PET-MAD-S 1.6 (machine-learned potential) predicts that the potassium calcium cadmium antimonide K₂CaCdSb₂ [P4̄m2, tetragonal] (+2.4% uniaxial strain along [100]) has a lowest optical phonon at the zone centre (negative if imaginary) of 66.20 cm⁻¹.